With r2SCAN, we obtain for Au3La (P6_3/mmc) a bulk modulus of 84 GPa.
Calculations on OsSr2H6 (Fm-3m) with r2SCAN yield a bulk modulus of 54 GPa.
Calculations on Sc4Sb3Se (Cmmm) with r2SCAN yield a bulk modulus of 73 GPa.
Calculations on Zr3Cu4Sn2 (P-62m) with r2SCAN yield a bulk modulus of 126 GPa.
With LDA, we obtain for FeNbSb (F-43m) a bulk modulus of 194 GPa.
With r2SCAN, we obtain for Zr3KO2N2 (P-3m1) a bulk modulus of 168 GPa.
Calculations on Ni4CaSi (Cmmm) with r2SCAN yield a bulk modulus of 146 GPa.
Calculations on BiGdSrBaO6 (P2_1) with r2SCAN+rVV10 yield a bulk modulus of 128 GPa.
Calculations on NiLuLiSi (F-43m) (fixed LiScNiSi cell) with MACE-MPA-0 (machine-learned potential) yield a bulk modulus of 165 GPa.
With PBEsol, we obtain for In3AlSbAs3 (Pm) a bulk modulus of 54 GPa.
With LDA, we obtain for Na3ClBr2 (P-3m1) a bulk modulus of 28 GPa.
With r2SCAN, we obtain for NbCu3Se3S (R3m) a bulk modulus of 40 GPa.
Calculations on Bi12Rh4Sr (Im-3) with r2SCAN+rVV10 yield a bulk modulus of 81 GPa.
With PBEsol, we obtain for Pd2AsTe (P-6m2) a bulk modulus of 127 GPa.
With r2SCAN, we obtain for RhMgAgF6 (P-31c) a bulk modulus of 57 GPa.
With MACE-MPA-0 (machine-learned potential), we obtain for Zr4GeC2Se (P-6m2) a bulk modulus of 149 GPa.